Within r2SCAN meta-GGA, cubic ordered CdTe0.75S0.25 (space group P-43m) is found to have a volume of the unit cell of 260.5 Å³ and a number of atoms in the cell of 8.
Within AM05, tetragonal Hf4MnPd3 (space group P4/mmm) is found to have a unit cell volume of 135.1 Å³, a number of formula units Z of 1 and a volume per atom of 16.89 Å³.
tetragonal SrInAlTe4 (space group P4/nbm) was studied in r²SCANh+SOC, where its unit cell volume equals 499.1 Å³ and its number of atoms in the cell equals 14.
Within DFT (PBEsol), CaNbO3 (space group Pnma) is found to have a unit-cell volume (Z = 4) of 241.2 Å³.